With HSE06 + SOC, we obtain for SnPtTe (Pca2<sub>1</sub>) a smallest principal electron effective mass of 0.29 mₑ, a conduction-band effective mass along the heaviest axis of 0.76 mₑ, a m<sub>e</sub>* (DOS) of 0.46 mₑ, a N<sub>c</sub> at room temperature of 7.8e+18 cm⁻³, a hole eff. mass of 0.27 mₑ and a minimum hole effective mass over all directions of 0.19 mₑ.